Simulation summary

Formula	Space group	Functional	Result
Ca$_{3}$GeS	Cmcm	r2SCAN+rVV10	bulk elastic modulus 45 GPa
CaCoLa$_{2}$Ni	Pm	HSEsol	calculated VBM–CBM gap 0.00 eV